Simulation summary

r²SCAN gives In4IrRhSc2 (Amm2) a DOS(E_F) of 0.48 per eV per atom.

r²SCAN predicts that HfNbO6Sr2 (C2/m) has a DOS(E_F) of 0.27 per eV per atom.

r²SCAN predicts that La4NiSn3 (Pmm2) has a DOS(E_F) of 0.76 per eV per atom.

r²SCAN predicts that C4NiSc3 (Immm) has a DOS(E_F) of 0.21 per eV per atom.

r²SCAN gives Al3FeRh4 (P4/mmm) a DOS(E_F) of 0.25 per eV per atom.

r²SCAN predicts that AuIn4Pt2 (R-3m) has a DOS(E_F) of 0.39 per eV per atom.

r²SCAN gives N4TaY3 (Cmmm) a DOS(E_F) of 0.21 per eV per atom.

r²SCAN predicts that Ge5Ni3Sr2 (Ibam) has a DOS(E_F) of 0.36 per eV per atom.

r²SCAN predicts that Ca2CuMg3 (P63/mmc) has a DOS(E_F) of 0.65 per eV per atom.

r²SCAN predicts that Ba5Ga2Sn (I4/mcm) has a DOS(E_F) of 0.48 per eV per atom.

r²SCAN predicts that CrRh3S4 (P-43m) has a DOS(E_F) of 0.58 per eV per atom.

r²SCAN predicts that Bi2CuPd9 (P4/mmm) has a DOS(E_F) of 0.68 per eV per atom.

r²SCAN predicts that Mn4Nd3Sn4 (Immm) has a DOS(E_F) of 0.52 per eV per atom.

r²SCAN predicts that B5Ba2Ru3 (C2) has a DOS(E_F) of 0.32 per eV per atom.

r²SCAN gives HfMgTi (Cmcm) a DOS(E_F) of 0.66 per eV per atom.

r²SCAN predicts that La3Pd4Pt2Si6 (P4mm) has a DOS(E_F) of 0.49 per eV per atom.